Q: What does r2SCAN, for its lowest face give for barium hexatitanate (BaTi$_{6}$O$_{13}$) (P-1)?
A: The surface formation energy per unit area is 0.75 J/m^2 and the ionization potential of the surface is 7.37 eV.